Q: What does r²SCAN give for the 119Sn Mössbauer resonance in tetragonal CaCo₄Sn₆ (I4̄2m)?
A: The mean isomer shift δ with respect to CaSnO₃ or SnO₂ is 1.91 mm/s.

Q: What does r²SCAN give for the 119Sn Mössbauer resonance in tetragonal Ca₂AgZn₃Sn₄ (P4̄m2)?
A: The mean isomer shift δ with respect to CaSnO₃ or SnO₂ is 2.03 mm/s.

Q: What does r²SCAN give for the 119Sn Mössbauer spectrum of Ca2Rh3AuSn4 (P-4m2)?
A: The mean isomer shift δ with respect to CaSnO₃ or SnO₂ is 1.70 mm/s.

Task: estimate the r2SCAN+rVV10 result for the 119Sn Mössbauer resonance in orthorhombic Pa₂Sn₂Se₇ (Imm2).
Answer: mean isomer shift δ with respect to CaSnO₃ or SnO₂ 3.52 mm/s